We ran r²SCAN+rVV10 on Rb₂HfBr₆ (P3̄m1, #164) and found that its electron effective mass is 2.40 electron masses. We ran r²SCAN+rVV10 on Na₂ZnIn₂S₅ (C2/m, #12) and found that its density is 4.24 g/cm³, its energy above competing phases is 121 meV/atom and its cohesive energy is 3.43 eV/atom. We ran DFT (PBEsol) on TaNbMoC₂ (R3m, #160) and found that its lowest optical phonon at the zone centre (negative if imaginary) is 111.9 cm⁻¹, its resistivity from phonons at 300 K (in the basal plane) is 26.98 μΩ cm, its resistivity from phonons at 300 K (along c) is 18.62 μΩ cm, its electron-phonon coupling constant λ is 0.727 and its electrons' mean free path at 300 K is 3.914 nm. When 2H-AlP is calculated with HSE06@PBE, the calculated band gap is 2.68 eV. Measurements on AlP (zincblende, F-43m) find a band gap of 2.41 eV (298 K, indirect).